Simulation summary

According to r²SCAN, Cu3Se8 (R-3) has a principal component of the electric field gradient at the copper site of -1.00 ×10²¹ V/m², an asymmetry parameter of the electric field gradient at Cu of 0.55, an unsigned quadrupole coupling constant (QCC) of Cu of 5.33 MHz and a Cu NQR frequency ν_NQR (highest line) of 2.79 MHz.
According to r2SCAN+U, Ca2NiTeO6 (No. 14) has a principal component of the electric field gradient at the calcium site of -2.41 ×10²¹ V/m², an asymmetry parameter of the electric field gradient at Ca of 0.23, an unsigned quadrupole coupling constant (QCC) of Ca of 2.38 MHz, a Ca NQR frequency ν_NQR (highest line) of 0.507 MHz, a principal component of the electric field gradient at the nickel site of -0.78 ×10²¹ V/m² and an asymmetry parameter of the electric field gradient at Ni of 0.45.